According to r²SCAN, Sr4Pd3Ag (Pmm2, No. 25) has an elastic constant (C44) of 25.5 GPa, an elastic constant (C55) of 19.1 GPa and an elastic constant (C66) of 24.4 GPa.
According to WC, Ti3Sn (Pm-3m, No. 221) (biaxially strained by +1.6% in the (001) plane) (remark: doubtful: the average over energy may be far from the value at the Fermi level itself, and can even change the other way) has a density of states within about 0.2 eV of the Fermi level of 1.479 states/eV per atom.
According to r²SCAN+rVV10, amorphous Si0.73Ca0.27O1.73 (remark: a learned potential made the glass) has a mean Born charge (Ca) of 2.35 e, a mean Born charge (O) of -1.70 e and a mean Born charge (Si) of 3.16 e.
At the LDA level, Ti2MoC2Si (P-6m2) shows a calculated band gap of 0.00 eV.
At the r²SCAN level, interstitial hafnium (Hf_i) diffusion in Al2O3 (C2/m, No. 12) (θ-phase, doubly positive) (remark: r2SCAN's barrier changed by +0.30 eV from the smaller supercell to the larger, so it may not be converged in the cell's size) shows a migration barrier (along [0 1 0]) of 2.64 eV and a upper bound on the migration barrier (in all three dimensions) of 2.71 eV.
According to r²SCAN, Gd2GeO5 (C2/c) has a field gradient Vzz (Ge) of 3.90 ×10²¹ V/m², a field gradient's asymmetry (Ge) of 0.98, a quadrupole coupling size (Ge) of 18.5 MHz and a highest NQR line (Ge) of 2.83 MHz.
At the r²SCAN level, KCd(OCN)3 (Pnma, No. 62) shows a hole mass (along b) of 7.2 m_e.
At the r²SCAN level, Zn2(AsO4)(OH) (Pnnm) shows an energy above hull of 0.0 meV/atom, a cohesive energy of 3.97 eV/atom and a density of 4.45 g/cm³. In the lab, Zn2(AsO4)(OH) (Pnnm) shows a density of 4.338 g/cm³ (adamite, natural mineral).
At the r²SCAN level, Mo2CrSi6 (C222, No. 21) shows a quadrupole coupling size (Cr) of 4.46 MHz and a highest NQR line (Cr) of 2.25 MHz.
According to r²SCAN+rVV10 shifted to the HSE06 gap, C26H39Cl2N2O4Sc (C2, No. 5) has a refractive index at 589 nm (at 31° from a) of 1.64, a refractive index at 589 nm (at 27° from c) of 1.75 and a refractive index at 589 nm (along b) of 1.79.
At the HSE06 level, a (11-20) slab of Au2AgInSb (P3m1, No. 156) (4.3-Å-thick slab) shows a density of states within about 0.2 eV of the Fermi level of 0.147 states/eV per atom.
According to r²SCAN, ZrInSn (Cmcm, No. 63) has a states at Fermi level with spin-orbit coupling of 0.46 per eV per atom.